Computed values

When monoclinic Sc4NCl5 in C2/m is calculated with r2SCAN meta-GGA, the width of the hyperbolic region is 0.43 eV and the ⟨ε2^inter⟩ (800–2500 nm) is 7.1.